Calculations on the zirconium selenide ZrSe2 (space group P-3m1) (temperature: 300, bands: hse06, carriers: electrons, doping: 19) with r2SCAN's bands fitted to HSE06's (with spin-orbit coupling) yield an Eg used (HSE06+SOC) of 0.42 eV.